Computed values

Within r²SCAN, YGa2AlN4 (I-4) is found to have a Debye temperature from elastic constants of 507.0 K.
Within r2SCAN+rVV10, Ag₂HgSiSe₃S (#8) is found to have a m_e* (DOS) of 0.19 m0, a CB effective density of states at room temperature of 2.1e+18 cm⁻³, a ΔE to next CB of 1.66 eV, a valence-band hole effective mass of 0.88 m0, a density of states effective mass of holes of 1.4 m0 and a valence-band effective DOS at room temperature of 4.1e+19 cm⁻³.
Within r²SCAN, Sr3CaIr8 (R3m) is found to have a ρλ along the worst axis of 21.0 ×10⁻¹⁶ Ω m² and a spin polarization P of the electric current of 24 %.
Within r2SCAN+U+rVV10, Ca₃FeCl₈ (#21) is found to have a m_e* of 32.00 m0.
CsTc₃Se₄Br₂ (#14) was studied in r2SCAN+rVV10, where its hole effective mass at 6° from the a* axis equals 0.80 m0 and its m* of holes at 6° from the c-axis equals 2.5 m0.
Within r2SCAN+U, CoGa(BO₃)₂ (#148) is found to have a hole effective mass in the ab plane of 3.9 m0 and a c-axis hole mass m_h,c of 1.3 m0.
Within r²SCAN, Zr₄C₂ON (#10) is found to have a shortest Zr–C distance of 2.27 Å, a shortest Zr–N distance of 2.34 Å and a shortest Zr–O distance of 2.39 Å.
Within r²SCAN, Sc₈CSe₄S₃ (#166) is found to have a Sc 3d PDOS per atom integrated over occupied states of 1.9, a DOS-weighted average of E − E_F over occupied Sc 3d states of -3.43 eV, a C 2p PDOS per atom integrated over occupied states of 3.5, a DOS-weighted average of E − E_F over occupied C 2p states of -3.01 eV, a Se 4p PDOS per atom integrated over occupied states of 4.8 and a DOS-weighted average of E − E_F over occupied Se 4p states of -4.67 eV.
Within HSE06, BaAu₂(SO₄)₄ (#12) is found to have a theoretical E_g of 3.58 eV.
BiFeF6 (R-3) was studied in r2SCAN+U, where its total magnetic moment per atom equals 0.00 Bohr magnetons per atom.
Within r2SCAN+U, Ca₃Ni₂V₃O₁₂ (#122) is found to have a m_e* of 14.00 m0.
Within HSE06, C₁₄H₁₈Br₂At₂N₂ (#2) (under 3 GPa) (remark: doubtful: the cell isn't fully relaxed) is found to have a theoretical E_g of 3.30 eV.
LiAs (lithium monoarsenide) (#14) was studied in r²SCAN, where its slope of E_g versus pressure equals -33.5 meV/GPa, its theoretical hydrostatic deformation potential of the gap (dE_g/dlnV) equals 1.09 eV, its theoretical volume deformation potential of the minimum direct band gap equals 1.03 eV and its modulus of hydrostatic compression equals 32.5 GPa.
Ni₂Pd₄Te (#123) (u: 8.5, double counting: fixed, bands: pbesol, kelvin: 600) was studied in PBEsol+DMFT at 600 K with U = 8.5 eV and a fixed double counting, paramagnetic, where its DMFT gap in the paramagnetic phase equals 0.0 eV, its largest long-time local moment (z component, paramagnetic DMFT) equals 0.78 μB and its largest DMFT instantaneous on-site magnetic moment (z component) equals 1.04 μB.
a tetragonal In (101) contact on trigonal HfSe₂ (0001) was studied in r2SCAN+rVV10 with HSE06 band edges (remark: this method failed a lab check: a barrier's change between two metals on one substrate), where its n-type SBH equals 0.196 eV and its p-type SBH equals 0.803 eV.
La2ON (R-3m) was studied in r²SCAN (remark: metallic, and in good metals electrons carry most of the heat), where its B/G equals 1.96, its v_l equals 5.56 km/s, its transverse wave speed c_T equals 3.07 km/s, its v_m equals 3.42 km/s, its θ_Debye equals 390 K and its minimum lattice thermal conductivity equals 0.95 W/(m·K).